Calculated properties

[r2SCAN+rVV10] AgS3Br in P-1: V/N = 25.5 Å³ per atom
[r2SCAN+rVV10 shifted to the HSE06 gap] K3Y3HfSe8 in R-3m: RI (long-wavelength limit) = 2.33, ε_inf = 5.41, refractive index n (λ = 589 nm) = 2.51, Δn(λ → ∞) = 0.175, double refraction for 589 nm light = 0.261, optical absorption edge at 1 μm⁻¹ (direct transitions only) = 2.74 eV
[r²SCAN] Ir2Pt in Immm: V/N = 14.6 Å³ per atom
[r2SCAN+rVV10] InSbS3 in Pnma: highest lattice vibrational frequency = 324 cm^-1, highest longitudinal-optic mode frequency at the Brillouin zone centre = 324 cm^-1, mean phonon frequency = 183 cm^-1, Debye temperature from the mean phonon frequency = 352 K, widest phononic band gap = 0 cm^-1, zero-point energy correction = 34.1 meV atom⁻¹